DFT (r2SCAN) gives the (001) surface plane of V6MoMn (P4/mmm, #123) (top layer VMo, then 2 V) a work function of 3.6 eV.
DFT (r2SCAN) gives the (110) surface plane of ditantalum carbide (Pbcn, #60) a work function of 3.4 eV.
DFT (r2SCAN) gives the (0001) surface plane of Hf2Mo3N6 (P6_3/mcm, #193) a work function of 3.7 eV.
DFT (r2SCAN) predicts that the (102) surface plane of Sc2IrPt (P4/mmm, #123) (top layer Sc2IrPt, then Sc2IrPt) has a work function of 3.9 eV.
DFT (r2SCAN) gives the (100) surface plane of Sc3RuZn2 (P4/mmm, #123) (top layer 3 Sc, then RuZn2) a work function of 3.2 eV.
DFT (PBEsol) predicts that the (100) surface plane of YPd2Au8 (C2/m, #12) (7.2 Å film) has a work function of 4.9 eV.
hybrid DFT (HSE06) gives a (110)-cut slab of Sr2Ni3 (about 9 Å thick, with La for the outermost Sr) a work function of 2.9 eV.
DFT (PBEsol) predicts that the (010) surface plane of Ta2Se3 (P2_1/m, #11) (8.4 Å film) has a work function of 4.5 eV.